Simulation summary

## orthorhombic NiSiS (space group Pca21, No. 29)
r2SCAN+rVV10 results
formation energy: -0.5 eV per atom

## bcc elemental rubidium
r²SCAN results
density: 1.50 g/cm³
energy above competing phases: 1 meV/atom
cohesive energy: 0.75 eV/atom
states at Fermi level: 0.84 per eV per atom
observed: density 1.53 g/cm³ (at STP), cohesive energy 0.85 eV per atom

## FeC2N2S2 (space group C2/m), sheet, 2 layers
rev-vdW-DF2 results
mean distance to the nearest neighbour: 1.424 Å
height between the outermost atoms: 9.335 Å
mean spacing of the layers: 5.998 Å

## tetragonal BaGe2P2 (space group P42mc, No. 105)
HSE06 results
calculated least direct gap: 1.35 eV

## hexagonal titanium tungsten carbide Ti2WC3 (space group P63/mmc, No. 194)
r²SCAN results
magnetic moment: 0.0 μB per atom

## rhombohedral dibarium nitride (Ba2N) (space group R-3m, No. 166)
r2SCAN, from the optical spectrum results
plasma energy of the free electrons: 2.13 eV

## monoclinic bismuth(V) fluoride (BiF5) (space group C2/c, No. 15)
HSE06 results
calculated band gap: 4.3 eV

## 2H-LiNbS2 (space group P63/mmc), at 6 GPa
PBEsol results
lowest optical phonon at the zone centre (negative if imaginary): 74.02 cm⁻¹
mean lattice thermal conductivity at 300 K: 19.93 W/(m K)
lattice thermal conductivity across the c axis at 300 K: 25.60 W/(m K)
lattice thermal conductivity along the c axis at 300 K: 8.594 W/(m K)
mean lattice thermal conductivity at 300 K with a single isotope of each element: 20.44 W/(m K)

## NbVInC (space group P-3m1)
r²SCAN results
formation energy: -0.5 eV per atom

## WC/HfO2 (2.4 nm)/SiO2 (0.4 nm) with 1 Sc in the cap plane and 3 N in the oxygen plane
VASP (PBE) results
threshold voltage: 0.333 V
log10 of the gate leakage: -5.02 A/cm²
channel charge: 6.49 10¹²/cm²
effective work function: 4.53 eV

## cubic tantalum tin antimonide Ta6SnSb (space group Pm-3, No. 200)
PBEsol results
formation energy: -0.1 eV per atom

## trigonal BaFeON (space group P31, No. 144), double counting: following, kelvin: 600
PBEsol+DMFT at 600 K results
magnetic ions' share of the states at the poorer edge of the gap by DMFT, taken as 0 if there is no gap or a wide band sets it: 39 %

## ScHfFe4 (space group F-43m), double counting: fixed, kelvin: 600
PBEsol+DMFT at 600 K with a fixed double counting results
magnetic ions' share of the states at the poorer edge of the gap by DMFT, taken as 0 if there is no gap or a wide band sets it: 0.0 %

## monoclinic SnSiO4 (space group P2, No. 3), neutral oxygen vacancy (V_O) (site 4 of 6), 36-site supercell
PBEsol results
mean outward shift of the defect site's first shell of neighbours: -0.152 Å
largest shift of a host atom: 1.727 Å

## tetragonal tin copper oxide SnCuO2 (space group P4mm, No. 99), nanosheet, 2 layers thick
PBE+U+D3 results
remark: doubtful
density of states within about 0.2 eV of the Fermi level: 0.287 states/eV per atom

## cubic zinc monoxide (ZnO) (space group F-43m, No. 216), pressure: 12 GPa
PBEsol results
electron effective mass: 0.14 electron masses
observed: ZnO (wurtzite, P63mc) at ambient pressure: electron mass 0.28 m_e (isotropic)

## monoclinic actinium gallium oxide AcGaO (space group P21/m, No. 11), wavelength: 1064, thickness: 10
r²SCAN results
least plasma energy over polarisations: 0.49 eV
ratio of the second-greatest to the greatest of the three principal plasma energies: 0.81
reflectance at 1064 nm: 41 %
plasmonic quality −ε1/ε2 at 1064 nm: 0.00
lightness L*: 70
redness a*: -4

## tetragonal Ba3Mn9Sb2As6 (space group I-4m2, No. 119)
r2SCAN+rVV10 results
largest atomic moment: 4.23 μB
lead of parallel spins over the best other order: -392 meV per magnetic atom

## GaCrV2O6 (space group R3)
r2SCAN+U results
volume: 10 Å³ per atom

## γ′-TaCo3, +1% axial strain in the [001] direction
PBEsol results
density of states within about 0.2 eV of the Fermi level: 0.979 states/eV per atom
mean Fermi velocity: 2.539 10⁵ m/s
Drude plasma energy (mean over directions): 4.398 eV
Drude plasma energy (in the basal plane): 4.387 eV
Drude plasma energy (along c): 4.418 eV
resistivity times mean free path, ρλ (mean over directions): 9.451 10⁻¹⁶ Ω m²

## RbAcCdTe3 (space group Cmcm)
r²SCAN results
density: 5.48 g/cm³
energy above competing phases: 8 meV/atom
cohesive energy: 3.40 eV/atom

## hexagonal Y3Co2In4 intermetallic (space group P-6, No. 174)
r²SCAN results
density: 7.17 g/cm³
energy above competing phases: 63 meV/atom
cohesive energy: 3.91 eV/atom
states at Fermi level: 0.50 per eV per atom

## monoclinic Th3Ru intermetallic (space group C2/m, No. 12)
r²SCAN results
formation energy: -0.3 eV per atom

## monoclinic copper nickel oxide Cu2NiO4 (space group C2/c, No. 15)
a test of r2SCAN+U's magnetic order (no splitting calculated) results
mean altermagnetic splitting in HSE06: 0.000 eV

## tetragonal hafnium rhodium gallium antimonide Hf2Rh4GaSb (space group P4/mmm, No. 123)
r²SCAN results
calculated band gap: 0.0 eV

## 2H-stannic sulfide
GW (G0W0 from PBE) results
remark: doubtful: the step to a band edge, which was taken from another method's bands, may not hold here
calculated band gap: 1.9 eV
observed: band gap 2.21 eV (CdI2 type, single crystal, 300 K, indirect, allowed transitions, optical absorption)

## trigonal In3AsTe2Br2 (space group P3m1, No. 156)
r2SCAN with spin-orbit coupling results
spin splitting at the valence edge in r2SCAN: 0.000 meV
Rashba coefficient of the valence edge in r2SCAN: 0.01 eV Å
spin splitting at the conduction edge in r2SCAN: 3 meV
Rashba coefficient of the conduction edge in r2SCAN: 0.37 eV Å
share of the conduction edge's spins on one axis in r2SCAN: 50 %

## cubic Ca3PCl3 (space group Pm-3m, No. 221)
HSE06 results
calculated least direct gap: 2.75 eV

## cubic barium dichloride
GW (G0W0 from PBE) results
calculated band gap: 7.8 eV

## WS2 grown at 960 °C with anion share 0.85, incorporating 5% MoS2 and 10^20.46 niobium atoms per cm³
Our DFT code (r2SCAN) results
remark: an upper limit
log10 of the compensating charge per cm³: 12

## tetragonal potassium copper selenide KCu4Se3 (space group P4/mmm, No. 123)
r2SCAN+rVV10 results
least plasma energy over polarisations: 1.32 eV
share of sunlight that a flat surface absorbs: 71 %
plasmonic quality −ε1/ε2 at 633 nm: 0.00
reflectance at 633 nm: 19 %

## orthorhombic Sr2In intermetallic (space group Pnma, No. 62)
r²SCAN results
share of sunlight that a flat surface absorbs: 47 %
plasmonic quality −ε1/ε2 at 633 nm: 0.20
reflectance at 633 nm: 54 %
transmittance of daylight through a film 10 nm thick: 35 %
contrast of the reflectance between polarisations at 633 nm: 17 points
ratio of the second-greatest to the greatest of the three principal plasma energies: 0.69